DFT results

When RbCl (Fm-3m) at ambient pressure is measured, the heat capacity is 52.26 J/(mol K) (298.15 K) and the standard entropy is 95.9 J/(mol K) (298 K). At the DFT-PBE level, B1 RbCl (0.5 GPa) shows a Cp at 300 K of 51.40 J/(mol K) and a third-law entropy at 298.15 K of 95.70 J/(mol K).